Computed values

formula, symmetry, theory, result
orthorhombic NbMnP, "Pnma, orthorhombic", SevenNet-0 (machine-learned potential), unit cell volume (Z = 4) 158.8 Å³
CdI2-type magnesium diiodide, "P-3m1, trigonal", PBEsol+D3, unit cell volume (Z = 1) 99.54 Å³
tetragonal Co₂TaSi₂, "I4/mmm, tetragonal", PET-OMat-S (machine-learned potential), unit cell volume (10 atoms) 127.7 Å³; volume per atom 12.77 Å³
monoclinic Zr₂Fe₂GeSiC, "Cm, monoclinic", r²SCAN, unit cell volume 200.9 Å³; number of atoms in the cell 14
orthorhombic FrPdS₂, "Cmcm, orthorhombic", r²SCAN, unit cell volume (Z = 4) 610.2 Å³; volume per atom 38.14 Å³
monoclinic KNa₅H₆, "C2/m, monoclinic", r²SCAN, unit cell volume 366.2 Å³; number of atoms in the cell 24
YCd2, I4/mmm, GGA-PBE, unit cell volume 147.8 Å³; number of atoms in the cell 6
orthorhombic Lu₃TaO₇, "Cmcm, orthorhombic", GGA-PBE, unit cell volume (Z = 4) 555.3 Å³
orthorhombic YAu₄In, "Cmmm, orthorhombic", GGA-PBEsol, unit cell volume 230.2 Å³; number of formula units Z 2
cubic cobalt metal, "Fm-3m, cubic", SevenNet-l3i5 (machine-learned potential), unit cell volume 43.76 Å³; number of atoms in the cell 4
trigonal In₅AlN₄P₂, "P3m1, trigonal", GGA-PBEsol, unit cell volume 209.8 Å³; number of formula units Z 1; volume per atom 17.48 Å³
MnFe5, P2/m, GGA-PBEsol, unit cell volume (6 atoms) 64.57 Å³